formula; space group; system; theory; result
SrTe3O8; P42/m; Cl dopant on an O site (Cl_O), Wyckoff position 8k (0.19, 0.59, 0.19); DD-RSH-CAM; "(+/−) CTL above the VBM 3.13 eV; (+/−) CTL below the CBM 1.41 eV"
Nb2InN; P-3m1; -; r2SCAN; "density 8.21 g/cm3; energy relative to competing phases 169 meV atom⁻¹; cohesive energy Ec 5.63 eV atom⁻¹; DOS at EF 0.54 per eV per atom"